DFT results

## tetragonal Sr3Al2O6 in I4/mmm
DFT (PBEsol) results
frequency of the lowest Γ-point optical mode (negative values denote imaginary frequencies): 99.15 cm-1
average high-frequency dielectric constant: 3.732
average lattice thermal conductivity at 300 K: 8.157 W/(m K)
lattice contribution to the thermal conductivity normal to the c axis at 300 K: 9.262 W/(m K)
lattice thermal conductivity parallel to c (300 K): 5.946 W/(m K)
mean κ_lat of the monoisotopic crystal at T = 300 K: 8.182 W/(m K)

## rhombohedral Cd5Se4Te in R3m
PET-OMat-S (machine-learned potential) results
frequency of the lowest Γ-point optical mode (negative values denote imaginary frequencies): 22.16 cm-1

## InGa4P3As2 in R3m, +1.5% uniaxial strain along [11-20], other dimensions held
DFT (PBEsol) results
frequency of the lowest Γ-point optical mode (negative values denote imaginary frequencies): 42.62 cm-1

## EuSi2 in P6/mmm
SevenNet-0 (machine-learned potential) results
remark: not the ground state
frequency of the lowest Γ-point optical mode (negative values denote imaginary frequencies): 54.83 cm-1

## tetragonal NbAu in P4/nmm
MACE-MPA-0 (machine-learned potential) results
frequency of the lowest Γ-point optical mode (negative values denote imaginary frequencies): 54.29 cm-1

## NiAs-type BaO in P63/mmc
MACE-MPA-0 (machine-learned potential) results
frequency of the lowest Γ-point optical mode (negative values denote imaginary frequencies): 77.68 cm-1

## LiNbO3-type ZnTiO3 in R3c, +1.6% uniaxial strain along [1-100]
DFT (r2SCAN) results
frequency of the lowest Γ-point optical mode (negative values denote imaginary frequencies): 124.2 cm-1
average high-frequency dielectric constant: 5.520
orientationally averaged refractive index in the long-wavelength limit: 2.349

## hexagonal U2Mn in P6/mmm
PET-OMat-S (machine-learned potential) results
frequency of the lowest Γ-point optical mode (negative values denote imaginary frequencies): -85.06 cm-1

## triclinic ZrTaW8 in P-1
hybrid DFT (HSE06) results
frequency of the lowest Γ-point optical mode (negative values denote imaginary frequencies): 133.6 cm-1

## Nb4W3Mo2 in P-3m1
DFT (PBEsol) results
frequency of the lowest Γ-point optical mode (negative values denote imaginary frequencies): 109.2 cm-1

## B2 PdAl in Pm-3m, +1.2% biaxial strain in the (001) plane
EAM (force field) results
frequency of the lowest Γ-point optical mode (negative values denote imaginary frequencies): 204.0 cm-1

## triclinic CsNbOBrCl3 in P1
DFT (r2SCAN) results
frequency of the lowest Γ-point optical mode (negative values denote imaginary frequencies): 37.78 cm-1

## triclinic CoNi2Sn8 in P-1
DFT (PBEsol) results
frequency of the lowest Γ-point optical mode (negative values denote imaginary frequencies): 41.55 cm-1

## tetragonal AgH4MoNSe4 in I-4, on the lattice of AgH4MoNS4
rVV10 results
frequency of the lowest Γ-point optical mode (negative values denote imaginary frequencies): -180.4 cm-1

## monoclinic NaPbH in P21/m
AM05 results
frequency of the lowest Γ-point optical mode (negative values denote imaginary frequencies): 59.89 cm-1

## tetragonal Sr2NbO4 in I4/mmm
MACE-MPA-0 (machine-learned potential) results
frequency of the lowest Γ-point optical mode (negative values denote imaginary frequencies): 62.18 cm-1

## Zr5Nb3 in P4/mmm
PET-OMAD-S (machine-learned potential) results
frequency of the lowest Γ-point optical mode (negative values denote imaginary frequencies): 34.94 cm-1

## tetragonal RuCu8 in I4/mmm, at 12 GPa
DFT (r2SCAN) results
frequency of the lowest Γ-point optical mode (negative values denote imaginary frequencies): 156.4 cm-1

## CdMg3S2Te2 in Pm
DFT (LDA) results
frequency of the lowest Γ-point optical mode (negative values denote imaginary frequencies): 37.07 cm-1

## Ba2Pd2Ag in C2/c
MACE-MPA-0 (machine-learned potential) results
frequency of the lowest Γ-point optical mode (negative values denote imaginary frequencies): 49.36 cm-1

## monoclinic Ga3AlPN3 in Pm, -0.8% uniaxial strain along [100]
SevenNet-0 (machine-learned potential) results
frequency of the lowest Γ-point optical mode (negative values denote imaginary frequencies): 91.27 cm-1

## monoclinic AlAu7 in P2/m
EAM (force field) results
frequency of the lowest Γ-point optical mode (negative values denote imaginary frequencies): 53.03 cm-1

## monoclinic RbAgAlF6 in C2, on the lattice of RbAgGaF6
DFT (r2SCAN) results
frequency of the lowest Γ-point optical mode (negative values denote imaginary frequencies): 27.11 cm-1

## orthorhombic In4GaPAs4 in Imm2, -0.8% uniaxial strain along [010]
DFT (PBEsol) results
frequency of the lowest Γ-point optical mode (negative values denote imaginary frequencies): 42.03 cm-1

## Sr2Mn2OTe2F2 in I4/mmm, -1.5% uniaxial strain along [110], other dimensions held
DFT (PBEsol) results
frequency of the lowest Γ-point optical mode (negative values denote imaginary frequencies): 65.80 cm-1

## W2Ta in Cmmm
DFT (r2SCAN) results
frequency of the lowest Γ-point optical mode (negative values denote imaginary frequencies): 121.2 cm-1

## cubic ZrNbV4 in F-43m, +0.5% uniaxial strain along [111]
PET-OMAD-S (machine-learned potential) results
frequency of the lowest Γ-point optical mode (negative values denote imaginary frequencies): 131.5 cm-1

## orthorhombic Ir2AgZn3 in Cmmm
SOGGA results
frequency of the lowest Γ-point optical mode (negative values denote imaginary frequencies): 54.57 cm-1

## hexagonal W in P6/mmm
SevenNet-0 (machine-learned potential) results
frequency of the lowest Γ-point optical mode (negative values denote imaginary frequencies): -86.71 cm-1

## monoclinic Ti2N2O in C2/m
DFT (r2SCAN) results
frequency of the lowest Γ-point optical mode (negative values denote imaginary frequencies): 121.3 cm-1

## orthorhombic YBi3O4Se2 in Amm2, -0.5% biaxial strain in the (001) plane
DFT (r2SCAN) results
frequency of the lowest Γ-point optical mode (negative values denote imaginary frequencies): 56.46 cm-1
average high-frequency dielectric constant: 8.980
orientationally averaged refractive index in the long-wavelength limit: 2.997

## orthorhombic W2IrCo in Pmmm
PET-OMat-S (machine-learned potential) results
frequency of the lowest Γ-point optical mode (negative values denote imaginary frequencies): 87.90 cm-1